Calculated properties

V3Al in Cmmm, orthorhombic | SevenNet-l3i5 (machine-learned potential) | unit-cell volume 111.8 Å³ | number of atoms in the cell 8
NbCoGe in Pnma, orthorhombic | DFT (r2SCAN) | unit-cell volume 167.8 Å³ | number of formula units Z 4